We ran first-order quasi-harmonic phonons in HSE06 (with r2SCAN's k-mesh correction) on B8 Ta3 Ti1 (P6/mmm) and found that its vibrationally corrected HSE06 volume V at T = 300 K is 8.99 Å^3/atom and its degree of cancellation of the positive part of the thermal expansion by negative-γ phonon modes at 300 K with the HSE06 hybrid functional is 0.00 %.
We ran DFT-r2SCAN on Bi6 O19 Sr4 (I23) and found that its bulk modulus B is 54.5 GPa.
When MgCoCr4O8 (I-4m2) is calculated with r2SCAN+U shifted to the HSE06 gap, the ordinary index no at 589 nm (E ⊥ c) is 2.09 and the refractive index nc at 589 nm is 2.10.
When N2 Ta1 W1 (P-6m2) (-2.4% biaxial strain in the (0001) plane) is calculated with DFT (LDA), the electronic density of states near the Fermi level (within about 0.2 eV) is 0.363 states/eV per atom, the ⟨vF⟩ is 6.268 10⁵ m/s, the ΔE vs. the undeformed cell is 31.73 meV atom⁻¹ and the mean in-plane stress σ∥ (positive = tensile) is -21.12 GPa.
When Ruddlesden-Popper Sr2MnO4 is calculated with DFT-r2SCAN, the G-modulus is 85 GPa and the Young's modulus E is 211 GPa.
When Ga2 S2 Se1 (I4_1md) (at 300 K) is calculated with r2SCAN+rVV10, the grain-interior phonon thermal conductivity parallel to a at 100 nm grain size is 2.3 W/(m K), the phonon thermal conductivity in the b direction inside one 100 nm grain is 2.3 W/(m K) and the κL ∥ c (within one 100 nm grain) is 1.7 W/(m K).
We ran r2SCAN+rVV10 on C14H11ClF3N (P-1) and found that its elastic stiffness C24 is -2.4 GPa, its elastic stiffness C25 is 6.4 GPa, its elastic stiffness C26 is -6.6 GPa, its elastic stiffness C34 is -2.3 GPa, its elastic stiffness C35 is 5.5 GPa and its elastic stiffness C36 is -4.9 GPa.
When a neutral missing N atom (VN) in N7 Sc1 Si4 Sr1 (P6_3mc) (site 6c at 0.49 0.51 0.74, N-rich) is calculated with DFT-r2SCAN, the ΔEf without atomic relaxation is 5.02 eV and the total magnetic moment change ΔM is 1 Bohr magnetons.
When Ca1 N3 Ru1 (P2/m) is calculated with DFT-r2SCAN, the ħω_p (intraband, unscreened) is 2.64 eV, the smallest principal value of unscreened ħω_p is 1.98 eV, the energy of the lowest plasmon mode is 8.42 eV, the LSPR quality factor −ε′/ε″ (λ = 633 nm) is 0.18, the solar absorptance of an opaque sample is 44 % and the visible light transmittance of a 10 nm film is 27 %.
When As4 K2 Zn5 (Cmcm) is calculated with r2SCAN+rVV10, the magnetic moment per atom is 0.00 μB per atom.
When ScInAl2N4 (P4/mmm) is calculated with DFT-PBEsol, the mean atomic volume is 10.4 Å^3/atom.
When Hf1 Se6 Ta1 Ti1 (P3m1) is calculated with RPA@r2SCAN, the formation energy from the elements is -1.17 eV per atom.
We ran r2SCAN+rVV10 on Mo at the Cr position (MoCr) in Al3 Cr1 La2 (P6_3/mmc) (1 in 6) and found that its electronic density of states near the Fermi level (within about 0.4 eV) is 0.593 states/eV per atom, its spin polarisation of the electronic states near the Fermi level is -3.87 %, its net spin magnetisation per cell is 15.4 Bohr magnetons and its maximum local spin moment is 3.682 Bohr magnetons.
When holes in tetragonal LaOCl (P4/nmm) is calculated with r2SCAN + spin-orbit coupling, the absolute Seebeck coefficient S(T = 600 K) at doping level N = 1e+18 cm⁻³ is 824 μV K⁻¹, the absolute Seebeck coefficient S(T = 600 K) at doping level N = 1e+19 cm⁻³ is 626 μV K⁻¹, the absolute Seebeck coefficient S(T = 600 K) at doping level N = 1e+20 cm⁻³ is 429 μV K⁻¹ and the absolute Seebeck coefficient S(T = 600 K) at doping level N = 1e+21 cm⁻³ is 236 μV K⁻¹.
When I7 O1 V3 (P3m1) is calculated with r2SCAN+U+rVV10, the hole effective mass in the ab plane is 0.50 mₑ and the hole effective mass along the c axis is 14 mₑ.
We ran r2SCAN with HSE06 band edges on a missing O atom (VO) in 1:2 ordered perovskite Ba3MgNb2O9 (site 6i at 0.17 0.83 0.67) (remark: further charges may be stable) and found that its unpaired electron count at charge +2 is 0.00, its unpaired electron count at charge +1 is 1 and its unpaired electron count at charge 0 is 0.00.
We ran r2SCAN+rVV10 on Cl2 Ge1 I2 Rb2 (I4/mmm) and found that its main component Vzz of the EFG tensor at Rb is 0.61 ×10²¹ V/m², its ηQ(Rb) is 0.00, its unsigned quadrupole coupling constant (QCC) of Rb is 1.97 MHz, its maximum rubidium nuclear quadrupole resonance (NQR) frequency is 0.985 MHz, its main component Vzz of the EFG tensor at Ge is -4.79 ×10²¹ V/m² and its ηQ(Ge) is 0.00.
We ran DFT-r2SCAN on Ni1 Ru2 Ta3 (Cmmm) and found that its colour parameter L* is 77, its CIE a* is 1, its CIELAB b* (+ yellow, − blue) is 0.00 and its metric chroma C*ab is 1.
When Ag1 Al1 O8 Se2 (C2/m) (at 2 GPa) is calculated with TPSS, the me* is 0.45 mₑ.
We ran DFT-r2SCAN on HfPd12Sn3 (P4/mmm) and found that its free-carrier plasma frequency is 2.44 eV, its Fermi velocity vF (rms) is 4.34 ×10⁵ m/s, its ρ0 × λ is 37.5 ×10⁻¹⁶ Ω m², its minimum plasma frequency is 2.13 eV, its ωp,max is 2.58 eV and its best-axis ρλ is 34.1 ×10⁻¹⁶ Ω m².
When Ca2 K3 Mo1 O6 (C2/m) is calculated with DFT-HSE06, the calculated min. direct gap is 2.02 eV.
When a missing Ta atom (VTa) in I2 O1 Ta1 (C2/m) is calculated with r2SCAN+rVV10 with HSE06 band edges (remark: further charges may be stable), the (−1/−2) CTL above the VBM is 1.25 eV, the (−1/−2) CTL below the CBM is 0.42 eV, the (−2/−3) CTL above the VBM is 1.31 eV and the (−2/−3) CTL below the CBM is 0.37 eV.
When Ag2 P1 Rb1 S4 (I-42m) is calculated with DFT-r2SCAN, the shortest P–S distance is 2.06 Å, the shortest Ag–S distance is 2.62 Å and the shortest Rb–S distance is 3.24 Å.
We ran r2SCAN+rVV10 on a randomly substituted solid solution of SnxHf1−xSe2 (x = 0.63) (P-3m1) and found that its mixing energy per atom (ΔE_mix) is 40.9 meV atom⁻¹, its interaction parameter Ω is 0.526 eV per shared site, its theoretical density is 6.31 g cm⁻³ and its unit-cell volume increase over the Vegard value is 1.1 %.
We ran SOGGA on C2 N2 Nb1 Ti3 (R-3m) (at 9 GPa) and found that its mean atomic volume is 9.6 Å^3/atom.
We ran DFT-HSE06 on the (11-20) surface of AcScTeO6 (P312) (10.7 Å film) and found that its calculated minimum direct band gap is 4.188 eV.
We ran r2SCAN+U on MgCoRuO6 (P-31c) and found that its Co local moment is -0.04 Bohr magnetons and its Ru local moment is 0.71 Bohr magnetons.
We ran r2SCAN+rVV10 on Cd1 Mg1 Se2 (P3m1) and found that its elastic stiffness C11 is 73.3 GPa, its elastic stiffness C12 is 44.8 GPa, its elastic stiffness C13 is 37.8 GPa, its elastic stiffness C33 is 80.9 GPa, its elastic stiffness C44 is 13.4 GPa and its elastic stiffness C14 is 0.1 GPa.
We ran r2SCAN+rVV10 on Ba3 In1 Ir1 (P2_1/c) and found that its formation energy from the elements is -0.32 eV per atom.
We ran r2SCAN+D3(BJ) on Cl4 Cu1 (C2/m) and found that its maximum local spin moment is 0.536 Bohr magnetons and its median photon energy of the optical transitions is 8.412 eV.
When La3Pd7Cu2 (R-3m) is calculated with DFT-r2SCAN, the density of states at the Fermi level is 0.51 per eV per atom.
We ran PET-MAD-S 1.6 (machine-learned potential) on rock-salt ScN (Fm-3m) (+4.5% uniaxial strain along [111], other dimensions held) and found that its frequency of the lowest Γ-point optical mode (negative values denote imaginary frequencies) is 317.1 cm^-1.